compound  space group  method  net spin moment [μB per atom]
CaTiN2  P4/nmm  r2SCAN  0.0
MgHg3Te4  P-43m  r²SCAN+rVV10  0.0